Simulation summary

LaFI2, sheet, two layers, turned 180°, I over La; rev-vdW-DF2; calculated minimum vertical band gap 2.582 eV